Simulation summary

1. CsHg2InCl8 (#2): r²SCAN+rVV10 energy above the hull (EAH) 63 meV per atom, cohesive energy Ec 2.56 eV/atom, volumetric mass density 4.45 g/cm³, formation energy with SOC -1.274 eV/atom
2. double perovskite Sm2CoMnO6, temperature: 300: Boltzmann equation in PET-OMat, on a structure that the potential relaxed and DFT didn't (remark: without scattering by spins) average lattice thermal conductivity at 300 K from the Boltzmann transport equation with a machine-learned potential 4.89 W/m-K, lattice contribution to the thermal conductivity at 300 K, maximum over all directions (Boltzmann transport, machine-learnt potential) 5.79 W/m-K, lattice thermal conductivity along the least conductive direction at 300 K (BTE, machine-learned potential) 4.35 W/m-K, max-to-min anisotropy ratio of the phonon thermal conductivity at 300 K from BTE calculations with a machine-learned force field 1.33, average isotopically pure lattice thermal conductivity at 300 K (BTE, machine-learning potential) 4.94 W/m-K, MLIP lattice thermal conductivity in the a direction at 300 K from the phonon BTE 4.72 W/m-K
3. Pt2GeO6 (#12), temperature: 300 K: r²SCAN+rVV10 intragrain lattice thermal conductivity along a for a grain size of 100 nm 15 W/m-K, intragranular κ_lat along the b axis (grain size 100 nm) 49 W/m-K, intragrain lattice thermal conductivity along c for a grain size of 100 nm 12 W/m-K
4. YCo2Ag (#123), keeping the ScCo2Ag lattice: r2SCAN (remark: without LO-TO splitting) highest phonon wavenumber at q = 0 (without LO–TO splitting) 266 cm⁻¹
5. PtP2S6 (C2): r²SCAN+rVV10 and r²SCAN longitudinal e_max 0.20 C m⁻², maximum longitudinal piezoelectric coefficient d33* 2.5 pC/N, largest shear component of the piezoelectric strain tensor 4.9 pC/N, magnitude of dh 0.4 pC/N, max. longitudinal piezo voltage constant g 25.0 mV m/N, maximum k_t² 0.3 %
6. ordered Sn0.1875Ge0.75Si0.0625 (#6), neutral Ge vacancy (site 3 of 12), 32-atom supercell, referenced to the pure elements: r2SCAN ΔEf 1.8 eV
7. P-3m1 BaMg2As2(0001) on C2/m As2Te3(201): r²SCAN+rVV10 with HSE06 band edges hole barrier from the film into the substrate 0.36 eV, electron barrier from the substrate into the film 1.27 eV
8. NbS2H (#160): RPA@r²SCAN formation energy -1.0 eV/atom
9. SbO(PO4) (P212121): r2SCAN mh* along a 2.6 m_0, hole effective mass along the b axis 25 m_0
10. potassium dioxodithiomolybdate (K2MoO2S2) (#15), (001) facet, d_slab = 8.2 Å: WC surface electron affinity (EA) 3.2 eV
11. Cu2MnTe4 (#74): r2SCAN formation energy -0.2 eV/atom
12. orthorhombic inverse perovskite Sr3SiO(001) surface, 2 Sr termination above Sr, from the bulk band edges: HSE06 surface electron affinity (EA) 1.1 eV
13. CaPd3Cu8 (P3m1): r2SCAN interband contribution to ε2 at 0.5 eV 117, interband contribution to ε2 at 0.75 eV 41, interband contribution to ε2 at 1 eV 27, interband contribution to ε2 at 1.25 eV 20, interband contribution to ε2 at 1.5 eV 22, interband contribution to ε2 at 2 eV 21
14. Hf3Ge2P (#71): r2SCAN PDOS(EF) of hafnium 5d orbitals per eV per atom of Hf 0.45, PDOS(EF) of germanium 4s orbitals per eV per atom of Ge 0.008, PDOS(EF) of germanium 4p orbitals per eV per atom of Ge 0.20, PDOS(EF) of phosphorus 3p orbitals per eV per atom of P 0.093
15. Lu3Zr2N4 (#164): LAK formation energy -1.7 eV/atom
16. YInSe3 (#160), temperature: 600 K: r²SCAN+rVV10 lattice thermal conductivity κL 2.9 W/m-K, monoisotopic lattice thermal conductivity 2.9 W/m-K, lattice thermal conductivity at a grain size of 100 nm 2.2 W/m-K, lattice thermal diffusivity 2.0 mm²/s, volumetric heat capacity at constant volume 1.43 MJ/(m³ K), anharmonic linewidth/frequency (heat-capacity-weighted, %) 2.8
17. BaCaMgAsP (#36), self-trapped hole: r²SCAN+rVV10 (remark: no self-trapped carrier was found) trapping energy 0.00 eV
18. VPSe (#71): HSE06 calculated E_gap 0.0 eV
19. ZrSnTe (P4/nmm): r²SCAN+rVV10 formation energy -0.8 eV/atom
20. BaAg2MnV2O8 (#147): r²SCAN+U principal EFG component Vzz at the Ag site 6.20 ×10²¹ V/m², asymmetry parameter of the electric field gradient at Ag 0.00, principal EFG component Vzz at the Ba site -12.8 ×10²¹ V/m², asymmetry parameter of the electric field gradient at Ba 0.00, magnitude of the Ba quadrupole coupling constant 73.2 MHz, frequency of the uppermost Ba NQR line 36.6 MHz
21. Ti5N3H2 (#166): r2SCAN interband contribution to ε2 at 0.5 eV 94, interband contribution to ε2 at 0.75 eV 51, interband contribution to ε2 at 1 eV 30, interband contribution to ε2 at 1.25 eV 32, interband contribution to ε2 at 1.5 eV 30, interband contribution to ε2 at 2 eV 26
22. ordered AlAs0.75P0.25(110) surface (#215): r2SCAN E_surf 0.9 J/m^2
23. BaAgSb (#194), Sb self-interstitial, Δμ at the growth limit of lowest defect ΔHf: r²SCAN+rVV10 with HSE06 band edges (remark: further charges may be stable) formation energy at the VBM for charge state 0 1.64 eV, formation energy at the VBM for charge state -1 1.65 eV, formation energy at the VBM for charge state -2 2.06 eV, formation energy at the VBM for charge state -3 2.65 eV
24. Ag(OH)F (#19): r2SCAN calculated Eg^dir 0.16 eV
25. Ta6Mo (#139): r2SCAN average Bader charge of Ta 0.10 e, average Bader charge of Mo -0.59 e
26. ZnInGa6 (#123): r2SCAN gallium 4s occupation number per atom 1.3, band center ε_4s − EF of occupied Ga states -5.29 eV, gallium 4p occupation number per atom 1.9, band center ε_4p − EF of occupied Ga states -4.30 eV
27. KMn2S2 (#139): PET-OMat-S (machine-learned potential) formation energy -0.7 eV/atom
28. CuZnP (#160): r2SCAN copper 3d occupation number per atom 9.7, band center ε_3d − EF of occupied Cu states -3.77 eV, zinc 3d occupation number per atom 10, band center ε_3d − EF of occupied Zn states -8.21 eV, phosphorus 3p occupation number per atom 4.6, band center ε_3p − EF of occupied P states -4.35 eV
29. BaMnRhP2 (I-4m2): MACE-MPA-0 (machine-learned potential) single-crystal elastic constant C44 33.48 GPa, Poisson's ratio νH in the Hill approximation 0.255, longitudinal wave velocity of the polycrystalline aggregate 4.336 km s⁻¹, transverse acoustic velocity vT in polycrystalline form 2.487 km s⁻¹, θD^el 303.4 K
30. Y3AlO6 (#36), H interstitial: r²SCAN with HSE06 band edges ε(+1/−1) − Ev 3.46 eV, Ec − ε(+1/−1) 2.61 eV
31. C12H10Br4Hg2N4 (#2), electrons: HSE06 + SOC Seebeck coefficient S at T = 900 K and doping concentration 1e+18 cm⁻³ -730 μV/K, Seebeck coefficient S at T = 900 K and doping concentration 1e+19 cm⁻³ -532 μV/K, Seebeck coefficient S at T = 900 K and doping concentration 1e+20 cm⁻³ -332 μV/K, Seebeck coefficient S at T = 900 K and doping concentration 1e+21 cm⁻³ -120 μV/K
32. Sr4Mg3Zn2 (#12): r2SCAN C11 27.2 GPa, C12 19.0 GPa, C13 12.3 GPa, C22 41.6 GPa, C23 14.4 GPa, C33 35.0 GPa